Calculations on HgZn4S2Se3 (R3m) with r2SCAN+rVV10 yield a cell volume V (hexagonal axes) of 671.0 Å³, a number of formula units Z of 3 and a volume per atom of 22.37 Å³.

With MACE-MPA-0 (machine-learned potential), we obtain for Nb<sub>5</sub>Mn<sub>5</sub>Si<sub>6</sub> (P31m, trigonal) a cell volume V of 231.3 Å³, a number of formula units Z of 1 and a volume per atom of 14.46 Å³.

Calculations on ZnSc<sub>2</sub>InN (P4/mmm, tetragonal) with rev-vdW-DF2 yield a cell volume V (Z = 1) of 83.39 Å³ and a volume per atom of 16.68 Å³.

With SevenNet-0+D3(BJ) (machine-learned potential), we obtain for diniobium pentoxide (Pmmn, orthorhombic) a cell volume V of 202.7 Å³ and a number of formula units Z of 2.

With rVV10, we obtain for SnPb<sub>3</sub>Se<sub>2</sub>Te<sub>2</sub> (Pm, monoclinic) a cell volume V of 265.7 Å³, a number of atoms in the cell of 8 and a volume per atom of 33.22 Å³.

With DFT (PBEsol), we obtain for Ca<sub>4</sub>Mg (P-42<sub>1</sub>c, tetragonal) a cell volume V (10 atoms) of 380.2 Å³.

Calculations on Hf<sub>5</sub>S<sub>2</sub>Se<sub>4</sub>Te<sub>4</sub> (P3m1, trigonal) with rev-vdW-DF2 yield a cell volume V (15 atoms) of 392.9 Å³ and a volume per atom of 26.20 Å³.

With DFT (PBEsol), we obtain for cubic calcium zirconium trioxide (Pm-3m, cubic) a cell volume V of 68.85 Å³ and a number of formula units Z of 1.